Computed values

GaPtBa2 (No. 160) by SevenNet-l3i5 (machine-learned potential) -> lowest zone-center optical phonon frequency (negative if imaginary) 42.47 cm⁻¹
Ga3InP2Sb2 (No. 160) by r2SCAN -> lowest zone-center optical phonon frequency (negative if imaginary) 31.75 cm⁻¹
2H-silicon carbide (No. 186), [11-20]–[1-100] shear strain: +3.6% by r2SCAN -> lowest zone-center optical phonon frequency (negative if imaginary) 268.7 cm⁻¹
Sr4HfGe3O12 (P-1), on the lattice of Ca4HfGe3O12 by PBEsol -> lowest zone-center optical phonon frequency (negative if imaginary) 55.20 cm⁻¹, average high-frequency dielectric constant 4.402, polarization-averaged long-wavelength refractive index 2.098
InScYN3 (No. 44) by PET-OMAD-S+D3(BJ) (machine-learned potential) -> lowest zone-center optical phonon frequency (negative if imaginary) 129.2 cm⁻¹
Zr3Ti6CN2 (C2/m), +2.4% biaxial strain in the (001) plane by PET-MAD-S 1.6 (machine-learned potential) -> lowest zone-center optical phonon frequency (negative if imaginary) 126.4 cm⁻¹
Al2Au2MgSr (No. 164) by PBEsol -> lowest zone-center optical phonon frequency (negative if imaginary) 61.68 cm⁻¹
Tl4As3Bi (No. 38) by PET-OMAD-S (machine-learned potential) -> lowest zone-center optical phonon frequency (negative if imaginary) 12.74 cm⁻¹
FeCo2Ga (Fm-3m), -0.75% uniaxial strain along [111] by PBEsol -> lowest zone-center optical phonon frequency (negative if imaginary) 219.9 cm⁻¹
BiTi2 (No. 139), under biaxial strain of +3% in the (100) plane, other dimensions fixed by r2SCAN -> lowest zone-center optical phonon frequency (negative if imaginary) 69.48 cm⁻¹
TiLi2K2S4 (No. 21) by SevenNet-0 (machine-learned potential) -> lowest zone-center optical phonon frequency (negative if imaginary) 25.46 cm⁻¹
VSe (P63/mmc), +2% uniaxial strain along [0001], other dimensions held by PBEsol (remark: not the ground state) -> lowest zone-center optical phonon frequency (negative if imaginary) 128.9 cm⁻¹
SnZnAgNaS4 (No. 82) by PBEsol -> lowest zone-center optical phonon frequency (negative if imaginary) 49.32 cm⁻¹
Al4PAs3 (No. 115), biaxial ε_∥ = +1%, (001) plane by PBEsol -> lowest zone-center optical phonon frequency (negative if imaginary) 82.37 cm⁻¹, orientation-averaged phonon thermal conductivity at 300 K 43.82 W m-1 K-1, lattice contribution to the thermal conductivity normal to the c axis at 300 K 47.57 W m-1 K-1, lattice thermal conductivity parallel to c (300 K) 36.32 W m-1 K-1, orientation-averaged phonon thermal conductivity at 300 K for isotopically pure material 43.82 W m-1 K-1
W2BiCuO8 (No. 1), biaxial ε_∥ = -1%, (001) plane by r2SCAN -> lowest zone-center optical phonon frequency (negative if imaginary) 35.78 cm⁻¹, average high-frequency dielectric constant 6.064, polarization-averaged long-wavelength refractive index 2.463
AlPd2Y (No. 194), under an applied pressure of 12 GPa by HSE06 -> lowest zone-center optical phonon frequency (negative if imaginary) 85.21 cm⁻¹